Compound; Symmetry; System; Theory; Remark; Result
monoclinic Cu2Al6O5(BO3)4; Cm; -; r²SCAN; -; "stiffness coefficient c11 207 GPa; stiffness coefficient c12 60.7 GPa; stiffness coefficient c13 123 GPa; stiffness coefficient c22 292 GPa; stiffness coefficient c23 64.7 GPa; stiffness coefficient c33 212 GPa"
trigonal Ba3ZnTa2O9; P-3m1; electrons as charge carriers; r2SCAN + SOC; -; "peak thermoelectric power factor per relaxation time at 300 K 11 ×10¹⁰ W/(m K² s); peak thermoelectric power factor per relaxation time at 600 K 30 ×10¹⁰ W/(m K² s); peak thermoelectric power factor per relaxation time at 900 K 47 ×10¹⁰ W/(m K² s)"
cubic VMo3; Fm-3m; -; r²SCAN; -; net magnetic moment μ 0.0 μB per atom
PdZrWSe6; -; Cl dopant on a Se site (ClSe) (site 4 of 6) in a sheet, 1 of 18 replaced; r2SCAN+SOC; doubtful: it includes the strain energy of another functional's geometry; energy of substitution 0.0 eV
orthorhombic ordered YbGe0.75Si0.25; Pmm2; -; r²SCAN; -; "ytterbium 5d occupation number per atom 1.8; Yb 5d-band center vs. E_F (occupied states) -3.28 eV; ytterbium 4f occupation number per atom 13.7; Yb 4f-band center vs. E_F (occupied states) -0.32 eV; germanium 4s occupation number per atom 1.2; Ge 4s-band center vs. E_F (occupied states) -8.75 eV"
tetragonal LaMnRuSi2; I-4m2; -; r²SCAN; -; "shortest Mn–Si distance 2.43 Å; shortest Ru–Si distance 2.43 Å; shortest La–Si distance 3.19 Å"
orthorhombic La2TiO5 (001)/orthorhombic antimony trisulfide (100); -; -; r2SCAN+rVV10; -; "ideal work of separation (W_sep) 0.710 J m⁻²; closest atomic contact across the interface 2.11 Å; interface dipole -1.50 eV"
tetragonal ordered LaInO2I1.5Br0.5; I4mm; -; r2SCAN+D3(BJ); -; volume per atom 24 Å3/atom
hexagonal Zr3Ti4; P63/m; -; r²SCAN; -; "unscreened plasma frequency 2.32 eV; √⟨v_F²⟩ 1.89 ×10⁵ m/s; bulk resistivity × electron mean free path 19.6 ×10⁻¹⁶ Ω m²; lowest plasma frequency ω_p 1.98 eV; largest intraband plasma frequency 2.88 eV; ρλ product along the best axis 13.8 ×10⁻¹⁶ Ω m²"
PtSTe on HfSe2; -; -; r2SCAN+rVV10; -; "binding energy E_b 14.62 meV/Å^2; interfacial distance 3.642 Å; interface dipole -0.17 eV"
NbRuZn4; F-43m; -; r²SCAN; -; "4d-projected local density of states at the Fermi level per eV per niobium atom 1.88; 4d-projected local density of states at the Fermi level per eV per ruthenium atom 0.54; 3d-projected local density of states at the Fermi level per eV per zinc atom 0.018"
rhombohedral Ni2AgSn4; R-3m; -; r²SCAN; -; formation energy per atom -0.1 eV/atom
tetragonal CsNaCdS2; I-4m2; -; HSE; -; calculated energy band gap 2.7 eV
trigonal ordered Ti3Cr3Ge1.5Si0.5Sb; P31m; -; PBEsol+DMFT at 600 K with a fixed double counting; -; magnetic-ion share of the DMFT DOS at the gap edge where that share is smaller (0 if gapless or if a wide band sets the gap) 0.00 %
layered hexagonal MgMoN2; -; -; G0W0 from r2SCAN (with r2SCAN's spin-orbit coupling added); -; "calculated minimum direct band gap (G0W0+SOC) 2.17 eV; calculated ΔE_g (direct minus fundamental, SOC-corrected G0W0) 0.90 eV"
orthorhombic SrV2O4; Pmmn; -; r2SCAN+U shifted to the HSE06 gap; -; "calculated energy difference ΔE (absorption onset minus band gap) 0.29 eV; direct absorption onset at α = 10 μm⁻¹ 2.94 eV; α_direct at λ = 589 nm 0.00 per μm; ideal PCE at 0.5 μm absorber thickness (direct transitions only) 6.5 %"
monoclinic Cu2ZrTe3; C2/m; -; GGA-PBEsol; -; "mass density 6.92 g cm⁻³; energy above the convex hull of competing phases -13 meV per atom; density of states at the Fermi level 0.07 per eV per atom"
Tl2InNpS4; P2/m; -; r2SCAN+rVV10; -; calculated electronic band gap E_g with SOC included 0.00 eV
triclinic Cu2ZnSiTeSe3; P1; -; r²SCAN; -; formation energy per atom -0.4 eV/atom
Ti2MoCu; P4/mmm; -; PET-OMat-S (machine-learned potential); -; "Hill shear modulus 36.95 GPa; E_VRH 101.8 GPa; C11 209.3 GPa; C12 128.3 GPa; C13 92.62 GPa; C33 206.4 GPa"
tetragonal MgScBi; P4/nmm; -; LAK; -; DOS near E_F (about ±0.2 eV) 0.712 states/eV per atom
orthorhombic BaBAsS4; Pnma; -; r2SCAN+rVV10; -; ΔE(VB1–VB2) 0.00 eV
tetragonal Mn2Au (001)/orthorhombic silver thiophosphate (100), coincidence cell 2; -; -; r2SCAN+rVV10; this method failed a lab check: work of separation; ideal work of separation (W_sep) 2.73 J m⁻²
vertical germanium diiodide/PtSTe heterostructure of monolayers; -; -; r2SCAN+rVV10 with HSE06 band edges; this method failed a lab check: barrier for holes; valence band step from GeI2 to PtSTe 1.28 eV